First-principles data

compound  symmetry  theory  magnetic moment [μB/formula unit]
Lu16Zr15O55BF  Pm  DFT-r2SCAN  0.00